Calculated properties

According to r2SCAN+rVV10, the 121Sb Mössbauer spectrum of Fr2Al2Sb3 (C2/m) has a mean isomer shift δ with respect to InSb of 0.19 mm/s.
According to r2SCAN+rVV10, 121Sb Mössbauer spectroscopy of KSb (No. 14) has a mean isomer shift δ with respect to InSb of -0.38 mm/s.
According to r2SCAN+rVV10, 121Sb Mössbauer spectroscopy of Sb5Se5S2 (No. 12) has a mean isomer shift δ with respect to InSb of -6.69 mm/s.
At the r2SCAN meta-GGA level, 121Sb Mössbauer spectroscopy of Sr2Ir3PdSb4 (No. 115) shows a mean isomer shift δ with respect to InSb of 1.85 mm/s.